Calculated properties

r2SCAN shifted to the HSE06 gap predicts that CsNaOs2O8 (cesium sodium osmium oxide) (P-3m1) has a refractive index at long wavelengths of 1.81, an electronic permittivity of 3.27, a refractive index at 589 nm of 1.69, a birefringence at long wavelengths of 0.023, a birefringence at 589 nm of 0.306 and an onset of direct absorption at 1 per μm of 1.55 eV. r²SCAN gives the (106) Li2AgIn2AlTe6 surface (I-42d) a surface energy of 0.36 J/m2. GGA-PBEsol predicts that Cd3HgTe4 (cadmium mercury telluride) (Pmm2) has a hole mass (harmonic mean over directions) of 0.075 m_e. r2SCAN+U gives Sr2CeTaO6 (P21/c) a net moment of 0.10 μB/atom.